Simulation summary

Calculations on ZrGeTe4 (Cmc2_1, orthorhombic) with HSEsol yield a cell volume V of 700.6 Å³, a number of atoms in the cell of 24 and a volume per atom of 29.19 Å³.
Calculations on Mo3Ta (C2/m, monoclinic) with PET-MAD-S 1.6 (machine-learned potential) yield a unit cell volume of 259.5 Å³, a number of atoms in the cell of 16 and a volume per atom of 16.22 Å³.
With SevenNet-l3i5 (machine-learned potential), we obtain for ordered Zr0.75Ti0.25Pd3 (P-3m1, trigonal) a conventional cell volume (16 atoms) of 258.8 Å³.
With DFT-PBEsol, we obtain for RhNi3Cu3Al (R3m) a cell volume (hexagonal axes, Z = 3) of 276.2 Å³.
Calculations on MoNb2SiGe (Pmc2_1, orthorhombic) with DFT-PBEsol yield a unit-cell volume of 155.1 Å³ and a number of atoms in the cell of 10.
Calculations on SbBiO4 (Cmcm, orthorhombic) with PET-MAD-S 1.6 (machine-learned potential) yield a cell volume V of 327.9 Å³ and a number of atoms in the cell of 24.
With PET-MAD-S 1.6 (machine-learned potential), we obtain for KSe (Immm, orthorhombic) a cell volume V of 297.2 Å³, a number of atoms in the cell of 8 and a volume per atom of 37.15 Å³.
Calculations on Fe3NiSi2 (Amm2) with DFT-PBEsol yield a cell volume of 127.3 Å³ and a number of formula units Z of 2.
Calculations on C10H7N3 (P-1, triclinic) with PET-MAD-S 1.6+D3(BJ) (machine-learned potential) yield a unit cell volume (40 atoms) of 412.0 Å³ and a volume per atom of 10.30 Å³.
With DFT-PBE, we obtain for Sn3Sr5Ba (Imm2, orthorhombic) a cell volume V of 799.9 Å³ and a number of atoms in the cell of 18.
Calculations on Au2GeSb (Pmmn, orthorhombic) with PET-MAD-S 1.6 (machine-learned potential) yield a unit cell volume of 172.6 Å³ and a number of formula units Z of 2.
Calculations on Sr2HfPbO6 (Fm-3m) with r2SCAN+rVV10 yield a unit cell volume (Z = 4) of 574.5 Å³ and a volume per atom of 14.36 Å³.
Calculations on PdWGe (P-62m, hexagonal) with DFT-PBE yield a unit cell volume of 138.8 Å³, a number of atoms in the cell of 9 and a volume per atom of 15.42 Å³.
Calculations on ZnBaO2 (Cmcm, orthorhombic) with rigid-ion Morse (force field) yield a conventional cell volume of 247.8 Å³, a number of atoms in the cell of 16 and a volume per atom of 15.49 Å³.
With DFT-PBEsol, we obtain for CuNb2 (I4/mcm, tetragonal) a volume of the conventional unit cell (Z = 4) of 187.9 Å³.
With SevenNet-l3i5 (machine-learned potential), we obtain for Pt3Au2Cu (P-3m1) a cell volume V (6 atoms) of 95.27 Å³.